First-principles data

At the r²SCAN level, PdAgAu2Sn6 (P21/c) shows an ω$_{p}$ of 4.19 eV, an RMS Fermi velocity of 6.22 ×10⁵ m/s, a figure of merit ρ$_{0λ}$ of 18.9 ×10⁻¹⁶ Ω m², a ħω_p,min of 4.08 eV, a largest principal plasma frequency of 4.35 eV and a ρλ product along the best axis of 17.3 ×10⁻¹⁶ Ω m².
At the r²SCAN level, tetragonal TiZr$_{4}$HfSi$_{4}$ (P4/m) shows an ω$_{p}$ of 2.33 eV, an RMS Fermi velocity of 2.65 ×10⁵ m/s, a figure of merit ρ$_{0λ}$ of 25.7 ×10⁻¹⁶ Ω m², a ħω_p,min of 2.30 eV, a largest principal plasma frequency of 2.35 eV and a ρλ product along the best axis of 25.2 ×10⁻¹⁶ Ω m².
According to r²SCAN, trigonal CuRh$_{2}$ (P-3m1) has an ω$_{p}$ of 7.06 eV, an RMS Fermi velocity of 5.19 ×10⁵ m/s, a figure of merit ρ$_{0λ}$ of 5.67 ×10⁻¹⁶ Ω m², a ħω_p,min of 6.29 eV, a largest principal plasma frequency of 7.42 eV and a ρλ product along the best axis of 5.26 ×10⁻¹⁶ Ω m².
According to r²SCAN, rhombohedral Au$_{2}$Pd$_{7}$Ca$_{3}$ (R-3m) has an ω$_{p}$ of 3.28 eV, an RMS Fermi velocity of 4.04 ×10⁵ m/s, a figure of merit ρ$_{0λ}$ of 20.0 ×10⁻¹⁶ Ω m², a ħω_p,min of 3.03 eV, a largest principal plasma frequency of 3.40 eV and a ρλ product along the best axis of 19.1 ×10⁻¹⁶ Ω m².
According to r²SCAN, La2Rh3Ir2B4 (Fmmm) has an ω$_{p}$ of 2.70 eV, an RMS Fermi velocity of 3.43 ×10⁵ m/s, a figure of merit ρ$_{0λ}$ of 24.7 ×10⁻¹⁶ Ω m², a ħω_p,min of 1.91 eV, a largest principal plasma frequency of 3.67 eV and a ρλ product along the best axis of 14.6 ×10⁻¹⁶ Ω m².
According to r²SCAN, hexagonal Ni$_{3}$Sc$_{2}$Ge (P6$_{3}$/mmc) has an ω$_{p}$ of 2.93 eV, an RMS Fermi velocity of 3.21 ×10⁵ m/s, a figure of merit ρ$_{0λ}$ of 20.3 ×10⁻¹⁶ Ω m², a ħω_p,min of 2.31 eV, a largest principal plasma frequency of 3.90 eV and a ρλ product along the best axis of 13.8 ×10⁻¹⁶ Ω m².
At the r²SCAN level, V6FePd (Pm-3) shows an ω$_{p}$ of 2.66 eV, an RMS Fermi velocity of 2.35 ×10⁵ m/s and a figure of merit ρ$_{0λ}$ of 17.4 ×10⁻¹⁶ Ω m².
At the r²SCAN level, orthorhombic ordered Hf$_{0.5}$Zr$_{0.5}$B$_{2}$ (Immm) shows an ω$_{p}$ of 4.72 eV, an RMS Fermi velocity of 9.87 ×10⁵ m/s, a figure of merit ρ$_{0λ}$ of 22.3 ×10⁻¹⁶ Ω m², a ħω_p,min of 4.61 eV, a largest principal plasma frequency of 4.80 eV and a ρλ product along the best axis of 21.6 ×10⁻¹⁶ Ω m².